DFT results

Compound  Symmetry  Functional  Result
Rb3CaNp2O9  No. 164  r2SCAN  E_above_hull 50 meV atom⁻¹; E_coh per atom 5.31 eV per atom; N(E_F) 0.74 per eV per atom; unenhanced Sommerfeld coefficient γ 26.4 mJ/(mol K²); crystal density 6.31 g/cc; formation enthalpy with spin-orbit coupling -2.780 eV per atom
Co6ZnP4  No. 187  r2SCAN  E_above_hull 25 meV atom⁻¹; E_coh per atom 4.35 eV per atom; N(E_F) 0.34 per eV per atom; unenhanced Sommerfeld coefficient γ 8.7 mJ/(mol K²); crystal density 7.41 g/cc
Y2Cu3Au  No. 44  r2SCAN  E_above_hull 78 meV atom⁻¹; E_coh per atom 4.28 eV per atom; N(E_F) 0.50 per eV per atom; unenhanced Sommerfeld coefficient γ 7.14 mJ/(mol K²); crystal density 8.01 g/cc; formation enthalpy with spin-orbit coupling -0.399 eV per atom
CrNbSe4  No. 187  r2SCAN+rVV10  E_above_hull 112 meV atom⁻¹; E_coh per atom 4.31 eV per atom; N(E_F) 0.29 per eV per atom; unenhanced Sommerfeld coefficient γ 4.14 mJ/(mol K²); crystal density 5.91 g/cc
Mg14ZrNi  No. 187  r2SCAN  E_above_hull 109 meV atom⁻¹; E_coh per atom 2.09 eV per atom; N(E_F) 0.37 per eV per atom; unenhanced Sommerfeld coefficient γ 13.9 mJ/(mol K²); crystal density 2.40 g/cc
LaAg2Sn  No. 194  r2SCAN  E_above_hull 107 meV atom⁻¹; E_coh per atom 3.67 eV per atom; N(E_F) 0.81 per eV per atom; unenhanced Sommerfeld coefficient γ 7.60 mJ/(mol K²); crystal density 8.13 g/cc; formation enthalpy with spin-orbit coupling -0.437 eV per atom
AgAuZn2  No. 123  r2SCAN  E_above_hull 19 meV atom⁻¹; E_coh per atom 2.45 eV per atom; N(E_F) 0.23 per eV per atom; unenhanced Sommerfeld coefficient γ 2.20 mJ/(mol K²); crystal density 11.63 g/cc; formation enthalpy with spin-orbit coupling -0.145 eV per atom
V2Pd8As  Immm  r2SCAN  E_above_hull 58 meV atom⁻¹; E_coh per atom 4.35 eV per atom; N(E_F) 0.61 per eV per atom; unenhanced Sommerfeld coefficient γ 15.8 mJ/(mol K²); crystal density 10.18 g/cc